Calculated properties

| Formula | Symmetry | Functional | Volume of the unit cell [Å³] | Number of atoms in the cell | Volume per atom [Å³] |
|---|---|---|---|---|---|
| Nb12MoIn3 | Pmmm | DFT-r2SCAN | 294.6 | 16 | 18.41 |